Calculated properties

In2SbTe (P4/mmm) by r²SCAN -> solar absorptance of a flat surface 39 %, localized surface plasmon resonance quality factor −ε_1/ε_2 at 633 nm 0.00, reflectivity R(λ = 633 nm) 58 %, luminous transmittance in daylight (10 nm film) 14 %
InTe (Pm-3m) by r2SCAN+rVV10 -> solar absorptance of a flat surface 42 %, localized surface plasmon resonance quality factor −ε_1/ε_2 at 633 nm 0.06, reflectivity R(λ = 633 nm) 46 %, luminous transmittance in daylight (10 nm film) 45 %, reflectance contrast between polarisations at 633 nm 0 points
Lu2SbCl2 (P-3m1) by r2SCAN+rVV10 -> solar absorptance of a flat surface 64 %, localized surface plasmon resonance quality factor −ε_1/ε_2 at 633 nm 0.00, reflectivity R(λ = 633 nm) 23 %
intermetallic LiSrIn4 (Cmcm) by r²SCAN -> solar absorptance of a flat surface 25 %, localized surface plasmon resonance quality factor −ε_1/ε_2 at 300 nm 1.25, reflectivity R(λ = 300 nm) 65 %, luminous transmittance in daylight (10 nm film) 23 %
intermetallic Li2CaIn (Fm-3m) by r2SCAN+rVV10 -> solar absorptance of a flat surface 51 %, localized surface plasmon resonance quality factor −ε_1/ε_2 at 555 nm 0.00, reflectivity R(λ = 555 nm) 45 %, luminous transmittance in daylight (10 nm film) 31 %, reflectance contrast between polarisations at 555 nm 0 points, ratio of the second-largest to the largest principal plasma energy 1
intermetallic Lu2NiZn (Fm-3m) by r²SCAN -> solar absorptance of a flat surface 39 %, localized surface plasmon resonance quality factor −ε_1/ε_2 at 633 nm 0.06, reflectivity R(λ = 633 nm) 38 %, luminous transmittance in daylight (10 nm film) 44 %, reflectance contrast between polarisations at 633 nm 0 points, average interband ε_2 from 800 to 2500 nm 31.4
MgAlSi (Pnma) by r²SCAN -> solar absorptance of a flat surface 33 %, localized surface plasmon resonance quality factor −ε_1/ε_2 at 300 nm 1.34, reflectivity R(λ = 300 nm) 75 %, luminous transmittance in daylight (10 nm film) 18 %
intermetallic LiAuIn4 (I422) by r²SCAN -> solar absorptance of a flat surface 15 %, localized surface plasmon resonance quality factor −ε_1/ε_2 at 300 nm 2.62, reflectivity R(λ = 300 nm) 80 %, luminous transmittance in daylight (10 nm film) 16 %
scandium cobalt carbide Sc3CoC4 (Immm) by r²SCAN -> solar absorptance of a flat surface 55 %, localized surface plasmon resonance quality factor −ε_1/ε_2 at 633 nm 0.00, reflectivity R(λ = 633 nm) 47 %, light transmittance τ_v for a 10-nm-thick layer 30 %
Y4PdAg3 (Im-3m) by r²SCAN -> solar absorptance of a flat surface 38 %, localized surface plasmon resonance quality factor −ε_1/ε_2 at 633 nm 0.31, reflectivity R(λ = 633 nm) 45 %, luminous transmittance in daylight (10 nm film) 50 %, reflectance contrast between polarisations at 633 nm 0 points, ratio of the second-largest to the largest principal plasma energy 1
HfMoP (P-62m) by r²SCAN -> solar absorptance of a flat surface 50 %, localized surface plasmon resonance quality factor −ε_1/ε_2 at 633 nm 0.00, reflectivity R(λ = 633 nm) 49 %, luminous transmittance in daylight (10 nm film) 16 %, reflectance contrast between polarisations at 633 nm 2 points, average interband ε_2 from 800 to 2500 nm 20.2
intermetallic MgPdAl (Pnma) by r²SCAN -> solar absorptance of a flat surface 27 %, localized surface plasmon resonance quality factor −ε_1/ε_2 at 300 nm 0.57, reflectivity R(λ = 300 nm) 54 %, luminous transmittance in daylight (10 nm film) 32 %
yttrium bismuth telluride YBiTe8 (P4mm) by r²SCAN -> solar absorptance of a flat surface 36 %, localized surface plasmon resonance quality factor −ε_1/ε_2 at 633 nm 0.61, reflectivity R(λ = 633 nm) 63 %, luminous transmittance in daylight (10 nm film) 34 %
indium niobium sulfide InNbS2 (P-6m2) by r2SCAN+rVV10 -> solar absorptance of a flat surface 52 %, localized surface plasmon resonance quality factor −ε_1/ε_2 at 633 nm 0.00, reflectivity R(λ = 633 nm) 37 %
L12 Pt3Zn by r²SCAN -> solar absorptance of a flat surface 31 %, localized surface plasmon resonance quality factor −ε_1/ε_2 at 300 nm 0.64, reflectivity R(λ = 300 nm) 57 %, luminous transmittance in daylight (10 nm film) 15 %
YSiBr (P-3m1) by r2SCAN+rVV10 -> solar absorptance of a flat surface 49 %, localized surface plasmon resonance quality factor −ε_1/ε_2 at 633 nm 0.00, reflectivity R(λ = 633 nm) 52 %